cubic TiNb₃ [Fm3̄m, #225] by r²SCAN => Ti 3d orbital occupancy per atom 2.8, DOS-weighted average of E − E_F over occupied Ti 3d states -1.26 eV, Nb 4d orbital occupancy per atom 4.3, DOS-weighted average of E − E_F over occupied Nb 4d states -1.64 eV
monoclinic Tl₂LaAcSe₄ [P2/m, #10] by r²SCAN+rVV10 => Tl 6s orbital occupancy per atom 1.9, occupied Tl 6s band center relative to the valence band maximum -4.43 eV, Tl 6p orbital occupancy per atom 0.9, La 5d orbital occupancy per atom 1.7, La 4f orbital occupancy per atom 0.2, occupied La 4f band center relative to the valence band maximum -1.47 eV
Ba2CeTaO6 [C2/m] by r²SCAN+U => Ta 5d orbital occupancy per atom 2.3, occupied Ta 5d band center relative to the valence band maximum -6.02 eV, O 2p orbital occupancy per atom 5.0, occupied O 2p band center relative to the valence band maximum -4.56 eV
orthorhombic CeNiSnH [Pnma, #62] by r²SCAN => Ce 5d orbital occupancy per atom 2.3, DOS-weighted average of E − E_F over occupied Ce 5d states -3.04 eV, Ce 4f orbital occupancy per atom 1.2, DOS-weighted average of E − E_F over occupied Ce 4f states -0.42 eV, Ni 3d orbital occupancy per atom 8.8, DOS-weighted average of E − E_F over occupied Ni 3d states -2.09 eV
trigonal KYCu₂Sb₂ [P3̄m1, #164] by r²SCAN+rVV10 => Sb 5s orbital occupancy per atom 1.6, DOS-weighted average of E − E_F over occupied Sb 5s states -9.79 eV, Sb 5p orbital occupancy per atom 4.2, DOS-weighted average of E − E_F over occupied Sb 5p states -2.83 eV
Ca4ScSn3 [I4/mcm] by r²SCAN => Sc 3d orbital occupancy per atom 1.7, DOS-weighted average of E − E_F over occupied Sc 3d states -1.57 eV, Sn 5s orbital occupancy per atom 1.6, DOS-weighted average of E − E_F over occupied Sn 5s states -7.12 eV, Sn 5p orbital occupancy per atom 4.1, DOS-weighted average of E − E_F over occupied Sn 5p states -1.69 eV
monoclinic TiVS₃ [P2₁/m, #11] by r²SCAN => Ti 3d orbital occupancy per atom 2.8, DOS-weighted average of E − E_F over occupied Ti 3d states -3.11 eV, V 3d orbital occupancy per atom 3.7, DOS-weighted average of E − E_F over occupied V 3d states -2.39 eV, S 3p orbital occupancy per atom 4.6, DOS-weighted average of E − E_F over occupied S 3p states -4.01 eV
tetragonal HfZr₂Zn₂ [P4/mbm, #127] by r²SCAN => Hf 5d orbital occupancy per atom 3.0, DOS-weighted average of E − E_F over occupied Hf 5d states -1.22 eV, Zr 4d orbital occupancy per atom 3.4, DOS-weighted average of E − E_F over occupied Zr 4d states -1.38 eV, Zn 3d orbital occupancy per atom 9.9, DOS-weighted average of E − E_F over occupied Zn 3d states -7.10 eV
monoclinic RbCeRhS₃ [P2₁/m, #11] by r²SCAN+rVV10 => Rb 4p orbital occupancy per atom 6.0, DOS-weighted average of E − E_F over occupied Rb 4p states -11.29 eV, Ce 5d orbital occupancy per atom 2.1, Ce 4f orbital occupancy per atom 1.1, DOS-weighted average of E − E_F over occupied Ce 4f states -1.13 eV, Rh 4d orbital occupancy per atom 8.1
monoclinic Ca₂ScOsO₆ [P2₁/c, #14] by r²SCAN => Sc 3d orbital occupancy per atom 1.3, occupied Sc 3d band center relative to the valence band maximum -4.12 eV, Os 5d orbital occupancy per atom 5.3, occupied Os 5d band center relative to the valence band maximum -4.60 eV, O 2p orbital occupancy per atom 5.1, occupied O 2p band center relative to the valence band maximum -3.67 eV
orthorhombic Ru₂PdGa₃ [Cmmm, #65] by r²SCAN => Ga 4p orbital occupancy per atom 2.0, DOS-weighted average of E − E_F over occupied Ga 4p states -4.28 eV
monoclinic Ge₂V₂O₇ [C2/c, #15] by r²SCAN+U => Ge 4s orbital occupancy per atom 0.5, occupied Ge 4s band center relative to the valence band maximum -9.25 eV, Ge 4p orbital occupancy per atom 0.9, occupied Ge 4p band center relative to the valence band maximum -6.11 eV, V 3d orbital occupancy per atom 3.1, occupied V 3d band center relative to the valence band maximum -2.35 eV
tetragonal CoCuGe [P4/nmm, #129] by r²SCAN => Co 3d orbital occupancy per atom 8.0, DOS-weighted average of E − E_F over occupied Co 3d states -1.54 eV, Cu 3d orbital occupancy per atom 9.7, DOS-weighted average of E − E_F over occupied Cu 3d states -3.03 eV, Ge 4s orbital occupancy per atom 1.5, DOS-weighted average of E − E_F over occupied Ge 4s states -9.08 eV
orthorhombic Ba₃Ag₄Au₄ [Immm, #71] by r²SCAN => Ba 5p orbital occupancy per atom 6.0, DOS-weighted average of E − E_F over occupied Ba 5p states -13.96 eV, Ag 4d orbital occupancy per atom 9.9, DOS-weighted average of E − E_F over occupied Ag 4d states -4.66 eV, Au 5d orbital occupancy per atom 9.8, DOS-weighted average of E − E_F over occupied Au 5d states -4.38 eV
rhombohedral Nd₂Zn₁₅Ge₂ [R3̄m, #166] by r²SCAN => Ge 4p orbital occupancy per atom 3.4, DOS-weighted average of E − E_F over occupied Ge 4p states -4.02 eV
orthorhombic SiSe₂ [Cmc2₁, #36] by r²SCAN+rVV10 => Si 3p orbital occupancy per atom 2.3, Se 4p orbital occupancy per atom 4.4, occupied Se 4p band center relative to the valence band maximum -3.13 eV
monoclinic Tl₃Y₂SbSe₆ [C2/m, #12] by r²SCAN+rVV10 => Tl 6s orbital occupancy per atom 1.9, occupied Tl 6s band center relative to the valence band maximum -4.91 eV, Tl 6p orbital occupancy per atom 1.0, Y 4d orbital occupancy per atom 1.8, Sb 5s orbital occupancy per atom 1.9, occupied Sb 5s band center relative to the valence band maximum -8.42 eV
monoclinic CsLuP₂Se₇ [C2, #5] by r²SCAN+rVV10 => Se 4p orbital occupancy per atom 4.5, occupied Se 4p band center relative to the valence band maximum -2.02 eV
orthorhombic Pd₃Cu₂Ga [Cmmm, #65] by r²SCAN => Pd 4d orbital occupancy per atom 9.4, DOS-weighted average of E − E_F over occupied Pd 4d states -3.27 eV, Cu 3d orbital occupancy per atom 9.8, DOS-weighted average of E − E_F over occupied Cu 3d states -2.34 eV, Ga 4s orbital occupancy per atom 1.1, DOS-weighted average of E − E_F over occupied Ga 4s states -7.40 eV
NiMnCl4 [P2/m] by r²SCAN+U+rVV10 => Ni 3d orbital occupancy per atom 8.3, occupied Ni 3d band center relative to the valence band maximum -3.68 eV, Mn 3d orbital occupancy per atom 5.2, occupied Mn 3d band center relative to the valence band maximum -2.78 eV, Cl 3p orbital occupancy per atom 5.6, occupied Cl 3p band center relative to the valence band maximum -2.73 eV
triclinic HgGa₂Te₃S [P1, #1] by r²SCAN+rVV10 => Hg 5d orbital occupancy per atom 10, occupied Hg 5d band center relative to the valence band maximum -6.74 eV, Ga 4s orbital occupancy per atom 1.1, occupied Ga 4s band center relative to the valence band maximum -7.06 eV, Ga 4p orbital occupancy per atom 1.9, Te 5s orbital occupancy per atom 1.7
BaAl2Si2 [I4/mmm] by r²SCAN => Ba 5p orbital occupancy per atom 6.0, DOS-weighted average of E − E_F over occupied Ba 5p states -13.91 eV, Al 3p orbital occupancy per atom 2.0, DOS-weighted average of E − E_F over occupied Al 3p states -4.78 eV, Si 3p orbital occupancy per atom 3.4, DOS-weighted average of E − E_F over occupied Si 3p states -2.55 eV
BaCa2(PO4)2 [R-3] by r²SCAN => Ba 5p orbital occupancy per atom 5.9, occupied Ba 5p band center relative to the valence band maximum -9.58 eV, P 3p orbital occupancy per atom 1.0, occupied P 3p band center relative to the valence band maximum -4.67 eV, O 2p orbital occupancy per atom 5.2, occupied O 2p band center relative to the valence band maximum -2.32 eV
orthorhombic CaLa₄As₅ [Immm, #71] by r²SCAN+rVV10 => La 5d orbital occupancy per atom 1.9, La 4f orbital occupancy per atom 0.2, DOS-weighted average of E − E_F over occupied La 4f states -0.74 eV, As 4s orbital occupancy per atom 1.6, DOS-weighted average of E − E_F over occupied As 4s states -9.14 eV, As 4p orbital occupancy per atom 4.0
Y3Mg2RhPt2Zn [Amm2] by r²SCAN => Zn 3d orbital occupancy per atom 10, DOS-weighted average of E − E_F over occupied Zn 3d states -7.23 eV
La11Mg9Co4 [Cmmm] by r²SCAN => La 5d orbital occupancy per atom 2.7, DOS-weighted average of E − E_F over occupied La 5d states -1.37 eV, La 4f orbital occupancy per atom 0.1, DOS-weighted average of E − E_F over occupied La 4f states -0.96 eV, Co 3d orbital occupancy per atom 7.8, DOS-weighted average of E − E_F over occupied Co 3d states -2.03 eV
tetragonal Ba₂Rh₄BiSb₃ [P4̄m2, #115] by r²SCAN => Bi 6p orbital occupancy per atom 3.4, DOS-weighted average of E − E_F over occupied Bi 6p states -3.31 eV, Sb 5s orbital occupancy per atom 1.6, DOS-weighted average of E − E_F over occupied Sb 5s states -9.84 eV, Sb 5p orbital occupancy per atom 3.6, DOS-weighted average of E − E_F over occupied Sb 5p states -3.44 eV
orthorhombic C₄H₇AgN₂O₃ [C222₁, #20] by r²SCAN+rVV10 => N 2p orbital occupancy per atom 4.0, occupied N 2p band center relative to the valence band maximum -5.72 eV, H 1s orbital occupancy per atom 0.5, occupied H 1s band center relative to the valence band maximum -6.52 eV
BiAsN [C2/m] by r²SCAN+rVV10 => As 4p orbital occupancy per atom 3.5, occupied As 4p band center relative to the valence band maximum -2.52 eV, N 2p orbital occupancy per atom 3.0, occupied N 2p band center relative to the valence band maximum -8.03 eV
orthorhombic Ca₇Rh₂₀B₁₄ [Fmmm, #69] by r²SCAN => Rh 4d orbital occupancy per atom 8.3, DOS-weighted average of E − E_F over occupied Rh 4d states -3.25 eV, B 2p orbital occupancy per atom 2.4, DOS-weighted average of E − E_F over occupied B 2p states -4.31 eV
Ti2IrAu2 [Cmmm] by r²SCAN => Ti 3d orbital occupancy per atom 2.9, DOS-weighted average of E − E_F over occupied Ti 3d states -2.26 eV, Ir 5d orbital occupancy per atom 7.9, DOS-weighted average of E − E_F over occupied Ir 5d states -3.53 eV, Au 5d orbital occupancy per atom 9.7, DOS-weighted average of E − E_F over occupied Au 5d states -4.87 eV
trigonal NaYPuCl₆ [P3̄1c, #163] by r²SCAN+U => Y 4d orbital occupancy per atom 1.3, occupied Y 4d band center relative to the valence band maximum -6.26 eV, Pu 6d orbital occupancy per atom 0.8, occupied Pu 6d band center relative to the valence band maximum -6.13 eV, Pu 5f orbital occupancy per atom 6.0, occupied Pu 5f band center relative to the valence band maximum -0.37 eV